{"compound": "V2CTe2", "space_group": "P-3m1", "method": "r2SCAN+rVV10", "plasma energy ħω_p [eV]": 2.28, "rms Fermi velocity ⟨v_F²⟩^(1/2) [×10⁵ m/s]": 3.33, "ρ0λ product [×10⁻¹⁶ Ω m²]": 34.0, "min. plasma freq. [eV]": 0.81, "maximum plasma frequency [eV]": 2.74, "ρ0λ along the best axis [×10⁻¹⁶ Ω m²]": 23.9}
{"compound": "CdThF6 (cadmium thorium fluoride)", "space_group": "#225", "method": "DFT (r2SCAN)", "electron effective mass m* [mₑ]": 0.75}
{"compound": "Hg2Ir2O7 (mercury iridium oxide)", "space_group": "#227", "method": "r2SCAN+rVV10", "remark": "the magnetic order is undecided", "net magnetic moment μ [Bohr magnetons per atom]": 0.10}
{"compound": "Cs2Mg2Mo3O12 (cesium magnesium molybdenum oxide)", "space_group": "#198", "method": "hybrid DFT (HSE06)", "computed lowest direct bandgap [eV]": 5.82}
{"compound": "Mo6AlSi (molybdenum aluminum silicide)", "space_group": "#200", "method": "DFT (r2SCAN)", "CIELAB lightness": 81, "CIE 1976 a* coordinate": -1, "yellowness (b*)": 2, "C*": 2}
{"compound": "Ba2AcPuO6 (barium actinium plutonium oxide)", "space_group": "#14", "method": "r2SCAN+U", "cell volume per atom [Å³/atom]": 18.0}
{"compound": "K2HgSiSe4", "space_group": "I-42m", "system": "on the lattice of K2HgGeSe4", "method": "MACE-MPA-0+D3(BJ) (machine-learned potential)", "elastic stiffness c44 [GPa]": 5.28, "isotropic Poisson ratio (VRH)": 0.320, "isotropic aggregate VP [km/s]": 2.887, "S-wave velocity of the polycrystalline material [km/s]": 1.487, "Debye temperature (elastic) [K]": 164.5}
{"compound": "BaZrS4 (barium zirconium sulfide)", "space_group": "#15", "system": "on the lattice of BaTiS4", "method": "hybrid DFT (HSE06)", "mean nearest-neighbour distance [Å]": 2.373, "mean bond length between the Zr site and its 6 nearest neighbours [Å]": 2.543}